DFT results

Compound & Space group & Case & Functional & Volume per atom [A^3/atom] \\
\hline
NaBa$_4$AuC$_2$O$_{10}$ & I$\bar{4}$2m & P = 12 GPa & GGA-PBEsol & 13.1 \\
Ti$_3$CoNi$_2$ & P$\bar{3}$m1 & - & r²SCAN & 13.4 \\
Ni2Ge & P-62m & +2% biaxial strain in the (0001) plane & PET-OMat-S (machine-learned potential) & 12.1 \\
PbCdZnCl$_6$ & P$\bar{3}$1c & - & r2SCAN+rVV10 & 25.4 \\
AsOF & Cc & at 4 GPa & HSE06+D3 & 14.2 \\
Hf$_4$PdZn & Cmmm & - & r²SCAN & 19.4 \\
RaFe2O3(OH)2·9H2O & P-1 & - & r2SCAN+U+rVV10 & 8.9 \\
C$_7$H$_4$Ag$_2$O$_6$S & C2/c & - & r2SCAN+rVV10 & 10.5 \\
Cu$_2$NiCo & P4/mmm & - & r²SCAN & 11.2 \\
BaAlSn$_3$ & C2/m & - & r²SCAN & 31.4 \\
Ta4Si & Cmmm & - & r²SCAN & 17.0 \\
Zr$_3$TiRh$_2$ & P4/mmm & - & r²SCAN & 18.5 \\
NaAgBe2Sb2 & C2/m & - & PET-OMat-S (machine-learned potential) & 21.3 \\
Sr$_3$LaAgMn$_2$O$_9$ & I4mm & - & r2SCAN+U & 13.2 \\
K$_2$SrTe$_2$ & P$\bar{3}$m1 & - & r2SCAN+rVV10 & 40.1 \\
Y$_2$NiRhB$_2$N$_2$ & P$\bar{4}$m2 & - & r²SCAN & 11.9 \\